At the r2SCAN+rVV10 with HSE06 band edges level, O on P's site in Cd2Sn2SbP3 (space group C2) (site 2b at 0 0.77 0.5) (remark: further charges may be stable) shows a zero phonon line (electron capture at charge 0) of 0.42 eV, a relaxation energy (electron capture at charge 0) of 0.42 eV, a mean phonon energy (electron capture at charge 0) of 18 meV and a classical barrier to nonradiative capture (electron capture at charge 0) of 0.00 eV.
According to r2SCAN+rVV10 with HSE06 band edges, Cr_Mg in CaAl2Si2-type BaMg2As2 has a zero phonon line (hole capture at charge -1) of 1.04 eV, a relaxation energy (hole capture at charge -1) of 0.27 eV, a mean phonon energy (hole capture at charge -1) of 22 meV, a lower bound on the Huang Rhys factor (hole capture at charge -1) of 12.2, a classical barrier to nonradiative capture (hole capture at charge -1) of 0.57 eV and an emission peak if radiative (hole capture at charge -1) of 0.78 eV.
At the r2SCAN with HSE06 band edges level, Al_Y in YAlTeO6 (space group P-31c) (remark: further charges may be stable) shows a zero phonon line (electron capture at charge +1) of 4.41 eV, a relaxation energy (electron capture at charge +1) of 1.34 eV, a mean phonon energy (electron capture at charge +1) of 61 meV, a lower bound on the Huang Rhys factor (electron capture at charge +1) of 21.8, a classical barrier to nonradiative capture (electron capture at charge +1) of 1.75 eV and an emission peak if radiative (electron capture at charge +1) of 3.07 eV.
At the HSE06 level, V_N in wurtzite aluminum nitride shows a zero phonon line (hole capture at charge 0) of 4.24 eV, a relaxation energy (hole capture at charge 0) of 0.90 eV, a mean phonon energy (hole capture at charge 0) of 68 meV, a lower bound on the Huang Rhys factor (hole capture at charge 0) of 13.3, a classical barrier to nonradiative capture (hole capture at charge 0) of 3.10 eV and an emission peak if radiative (hole capture at charge 0) of 3.34 eV.